Computed values

crystal & space group & theory & result \\
\hline
BiSc(BO3)2 & R-3 & DFT (r2SCAN) & unit cell volume (hexagonal axes, 30 atoms) 342.3 Å³; volume per atom 11.41 Å³ \\
C14 YOs₂ & - & PET-OMAD-S (machine-learned potential) & unit cell volume 210.2 Å³; number of formula units Z 4 \\
Sn₂Ge₅Se₅Te₂ & Imm2 & PET-MAD-S 1.6 (machine-learned potential) & unit cell volume (Z = 2) 730.4 Å³; volume per atom 26.08 Å³ \\
Au₂Ga₂SiO₄ & P3̄m1 & DFT (r2SCAN) & unit cell volume (Z = 1) 115.3 Å³ \\
La2Cu2AlGa5 & Amm2 & DFT (r2SCAN) & volume of the unit cell (20 atoms) 383.1 Å³ \\
Ti₄AuHgC₂ & P6̄m2 & DFT-PBEsol & volume of the conventional unit cell 111.5 Å³; number of atoms in the cell 8 \\
Ag₂CdPbS₂Se₂ & Fmm2 & SevenNet-l3i5 (machine-learned potential) & volume of the conventional unit cell 891.0 Å³; number of formula units Z 4 \\
Ba₂SiSb₄ & I4̄2d & DFT (r2SCAN) & unit cell volume 1023 Å³; number of formula units Z 4 \\
SbPt₇ & Fm3̄m & GFN1-xTB (tight binding) & unit-cell volume (Z = 4) 506.8 Å³ \\
triclinic bismuth tantalate & - & DFT (r2SCAN) & unit cell volume (Z = 4) 326.9 Å³ \\
Li₅PuO₅ & C2/m & DFT (r2SCAN) & conventional cell volume (22 atoms) 239.8 Å³ \\
Ho6NpO12 & R-3 & DFT (r2SCAN) & unit-cell volume (hexagonal axes, 57 atoms) 781.5 Å³ \\